Au₃Ag₂Cu₂In₂ (P3m1); MACE-MPA-0 (machine-learned potential); unit cell volume (9 atoms): 157.8 Å³; volume per atom: 17.53 Å³